Calculated properties

## BiPSe4 [Cmcm]
PBEsol results
unit cell volume (24 atoms): 691.6 Å³
volume per atom: 28.82 Å³

## HfAu5 [Cmmm]
r2SCAN results
unit cell volume: 216.6 Å³
number of formula units Z: 2

## SrLaAg2Pb2 [P-3m1]
r2SCAN results
unit cell volume: 172.1 Å³
number of atoms in the cell: 6
volume per atom: 28.68 Å³

## SrIrCuZn [R3m]
r2SCAN+D3(BJ)-ATM results
unit cell volume (hexagonal axes): 251.0 Å³
number of formula units Z: 3

## AgPb2ClBr4 [C2/m]
MACE-MPA-0+D3(BJ) (machine-learned potential) results
unit cell volume: 442.3 Å³
number of atoms in the cell: 16
volume per atom: 27.65 Å³

## Fe6CoPtNi2 [P4mm]
PBEsol results
unit cell volume (10 atoms): 115.1 Å³
volume per atom: 11.51 Å³

## Ti2HfNi [P4/mmm]
vdW-DF-cx results
unit cell volume (4 atoms): 63.74 Å³

## V2CSn [R-3m]
r2SCAN results
unit cell volume (hexagonal axes): 164.7 Å³
number of formula units Z: 3